First-principles data

r2SCAN+rVV10 gives CdYbBaP$_{2}$ [#36] an electrons per atom (filled shells, Ba 5p) of 6.0, a band centre from the Fermi level (filled shells, Ba 5p) of -14.26 eV, an electrons per atom (filled shells, Yb 5d) of 1.9, an electrons per atom (filled shells, Yb 4f) of 13.8, a band centre from the Fermi level (filled shells, Yb 4f) of -0.18 eV and an electrons per atom (filled shells, Cd 4d) of 9.9.